Simulation summary

## Ca$_2$EuPt$_3$P$_3$ (space group P$\bar{6}$2m)
DFT (PBE) results
formation energy per atom: -1.16 eV atom⁻¹